Simulation summary

At the r2SCAN+U level, CrLiCl4 (space group Imma) (300 K) shows a third-order force as a percentage of the second-order force for classical thermal displacements of 19, a four-phonon scattering as a percentage of all scattering of heat-carrying phonons of 11 and a percentage contribution of tunneling to thermal conductivity of 9.
According to r²SCAN, Rh2LaGeSb (space group P4/nmm) has a λ at the reflectance dip of 540 nm and a dip reflectivity R_dip of 40 %.
According to r²SCAN, the Ru2MgO6 (210) surface (space group P4_2/mnm) has a surface energy σ of 1.3 J m-2.
According to r²SCAN, Ru3FeTa4 (space group I4/mmm) has a worst-axis ρ0λ of 17.4 ×10⁻¹⁶ Ω m² and a spin polarization P of the electric current of 11 %.